Calculated properties

At the Meep, on r²SCAN level, Sc3ZrO (space group Cm, #8) shows a wire-grid polarizer extinction ratio at 193 nm of 13.8 dB and an optical transmission through the wire-grid polarizer (WGP) at 193 nm of 25 %.
According to Meep, on r²SCAN, LaGd4Y3O8Te2F4 (space group P4mm, #99) (gap: own, wavelength: 193, period: 100, width: 30, height: 150) has a wire-grid polarizer extinction ratio at 193 nm of 35.9 dB and an optical transmission through the wire-grid polarizer (WGP) at 193 nm of 29 %.
At the Meep, on r²SCAN+rVV10 level, GaSb2Te4 (space group R-3m, #166) shows a wire-grid polarizer extinction ratio at 193 nm of 12.7 dB and an optical transmission through the wire-grid polarizer (WGP) at 193 nm of 24 %.
At the Meep, on r²SCAN level, Mn7Co (space group Im-3m, #229) shows a wire-grid polarizer extinction ratio at 193 nm of 10.6 dB and an optical transmission through the wire-grid polarizer (WGP) at 193 nm of 24 %.
According to Meep, on r²SCAN+rVV10 with the gap of HSE06, MoTe4Br (space group P-1, #2) has a wire-grid polarizer extinction ratio at 193 nm of 17.7 dB and an optical transmission through the wire-grid polarizer (WGP) at 193 nm of 26 %.